Calculated properties

Task: estimate the r2SCAN+rVV10 result for F$_7$Tc in Aea2.
Answer: ΔE vs. competing phases 7 meV/atom

Q: What does GW (G0W0@PBE) give for zinc-blende ZnS in F-43m?
A: The calculated energy band gap is 3.4 eV.
Experimentally, ZnS (F-43m) has a band gap of 3.7 eV (zincblende, 300 K).